Calculated properties

## CrSbSe (P213), 600 K
r²SCAN results
median phonon mean free path for heat conduction: 62 nm
thermal-conductivity-weighted median phonon group velocity: 2.4 km s⁻¹
κ-weighted median phonon relaxation time: 22 ps

## Ba2H6Os (Fm-3m), 300 K
r²SCAN results
median phonon mean free path for heat conduction: 49 nm
thermal-conductivity-weighted median phonon group velocity: 1.9 km s⁻¹
κ-weighted median phonon relaxation time: 24 ps

## ordered Mg0.25Zn0.75S (P-43m), 300 K
r²SCAN results
median phonon mean free path for heat conduction: 280 nm
thermal-conductivity-weighted median phonon group velocity: 2.9 km s⁻¹
κ-weighted median phonon relaxation time: 96 ps

## BaCuO5Y2 (Pnma), 600 K
r²SCAN results
median phonon mean free path for heat conduction: 21 nm
thermal-conductivity-weighted median phonon group velocity: 2.9 km s⁻¹
κ-weighted median phonon relaxation time: 6.0 ps

## groatite (CaH2Mn2NaO12P3), 600 K
r2SCAN+U results
median phonon mean free path for heat conduction: 8.1 nm
thermal-conductivity-weighted median phonon group velocity: 3.2 km s⁻¹
κ-weighted median phonon relaxation time: 2.2 ps

## perrierite-type O22Si4Sr4Ti5 (C2/m), 300 K
r²SCAN results
median phonon mean free path for heat conduction: 25 nm
thermal-conductivity-weighted median phonon group velocity: 3.2 km s⁻¹
κ-weighted median phonon relaxation time: 7.1 ps

## BrMnS2Sb (C2/m), 300 K
r2SCAN+rVV10 results
median phonon mean free path for heat conduction: 16 nm
thermal-conductivity-weighted median phonon group velocity: 2.1 km s⁻¹
κ-weighted median phonon relaxation time: 7.0 ps

## Ba2HfS2Te2 (I4/mmm), 300 K
r2SCAN+rVV10 results
median phonon mean free path for heat conduction: 22 nm
thermal-conductivity-weighted median phonon group velocity: 1.8 km s⁻¹
κ-weighted median phonon relaxation time: 11 ps

## spinel Mn2O4Zn, 300 K
r2SCAN+U results
median phonon mean free path for heat conduction: 120 nm
thermal-conductivity-weighted median phonon group velocity: 3.3 km s⁻¹
κ-weighted median phonon relaxation time: 26 ps

## AlGaMgTe4 (I-4), 300 K
r2SCAN+rVV10 results
median phonon mean free path for heat conduction: 84 nm
thermal-conductivity-weighted median phonon group velocity: 1.8 km s⁻¹
κ-weighted median phonon relaxation time: 42 ps

## Ba2TaMoN5 (Cmc21), at 300 K
r²SCAN results
median phonon mean free path for heat conduction: 14 nm
thermal-conductivity-weighted median phonon group velocity: 2.1 km s⁻¹
κ-weighted median phonon relaxation time: 7.0 ps

## Na8HfSb4 (Fd-3m), at 300 K
r2SCAN+rVV10 results
median phonon mean free path for heat conduction: 32 nm
thermal-conductivity-weighted median phonon group velocity: 1.7 km s⁻¹
κ-weighted median phonon relaxation time: 13 ps

## AgO8ScTe2 (Cmmm), 600 K
r²SCAN results
median phonon mean free path for heat conduction: 6.2 nm
thermal-conductivity-weighted median phonon group velocity: 3.0 km s⁻¹
κ-weighted median phonon relaxation time: 2.1 ps

## AgMnO2 (C2/m), 600 K
r2SCAN+U results
median phonon mean free path for heat conduction: 20 nm
thermal-conductivity-weighted median phonon group velocity: 3.8 km s⁻¹
κ-weighted median phonon relaxation time: 5.2 ps

## LaBiSnO6 (P-31c), at 600 K
r²SCAN results
median phonon mean free path for heat conduction: 17 nm
thermal-conductivity-weighted median phonon group velocity: 2.4 km s⁻¹
κ-weighted median phonon relaxation time: 6.4 ps

## BiNiO3 (P-1), at 300 K
r2SCAN+U results
median phonon mean free path for heat conduction: 43 nm
thermal-conductivity-weighted median phonon group velocity: 2.5 km s⁻¹
κ-weighted median phonon relaxation time: 15 ps

## Li4P2O7 (P-1), at 600 K
r²SCAN results
median phonon mean free path for heat conduction: 21 nm
thermal-conductivity-weighted median phonon group velocity: 3.5 km s⁻¹
κ-weighted median phonon relaxation time: 5.3 ps

## Cl7Cs2Nb3O5 (C2/c), 300 K
r2SCAN+rVV10 results
median phonon mean free path for heat conduction: 1.6 nm
thermal-conductivity-weighted median phonon group velocity: 2.2 km s⁻¹
κ-weighted median phonon relaxation time: 0.74 ps

## Bi2MnNiO6 (C2/c), 600 K
r2SCAN+U results
median phonon mean free path for heat conduction: 8.0 nm
thermal-conductivity-weighted median phonon group velocity: 2.3 km s⁻¹
κ-weighted median phonon relaxation time: 4.2 ps

## orthorhombic GePt, 600 K
r²SCAN results
median phonon mean free path for heat conduction: 7.5 nm
thermal-conductivity-weighted median phonon group velocity: 1.7 km s⁻¹
κ-weighted median phonon relaxation time: 3.8 ps

## Bi12SiO20 (I23), at 300 K
r²SCAN results
median phonon mean free path for heat conduction: 10 nm
thermal-conductivity-weighted median phonon group velocity: 1.5 km s⁻¹
κ-weighted median phonon relaxation time: 5.5 ps

## CeMo6S8 (R-3), 300 K
r²SCAN results
median phonon mean free path for heat conduction: 40 nm
thermal-conductivity-weighted median phonon group velocity: 2.7 km s⁻¹
κ-weighted median phonon relaxation time: 16 ps

## Na3La9O3(BO3)8 (P-62m), at 600 K
r²SCAN results
median phonon mean free path for heat conduction: 12 nm
thermal-conductivity-weighted median phonon group velocity: 2.8 km s⁻¹
κ-weighted median phonon relaxation time: 2.9 ps

## Mg2Se4Si (I-42m), 300 K
r2SCAN+rVV10 results
median phonon mean free path for heat conduction: 45 nm
thermal-conductivity-weighted median phonon group velocity: 2.0 km s⁻¹
κ-weighted median phonon relaxation time: 22 ps